Computed values

We ran r2SCAN+U on Fe7ScP8O32 (P1, triclinic) and found that its unit cell volume is 776.6 Å³, its number of formula units Z is 1 and its volume per atom is 16.18 Å³.
We ran DFT (r2SCAN) on CdSiO3 (Pm-3m) and found that its volume of the unit cell is 45.78 Å³, its number of atoms in the cell is 5 and its volume per atom is 9.156 Å³.
We ran PET-OMat-S (machine-learned potential) on WTiO5 (Amm2, orthorhombic) and found that its cell volume V is 188.2 Å³, its number of formula units Z is 2 and its volume per atom is 13.44 Å³.
We ran DFT (PBEsol) on MnFe2CoPt2 (P4mm) (remark: doubtful) and found that its volume of the conventional unit cell (6 atoms) is 73.72 Å³ and its volume per atom is 12.29 Å³.